Simulation summary

According to SevenNet-0+D3(BJ) (machine-learned potential), MgCdHg2Se4 (R3m, rhombohedral) (R3m order with 30% unlike pairs) has an energy relative to the R3m ordering with 20% unlike pairs of 3.475 meV per atom.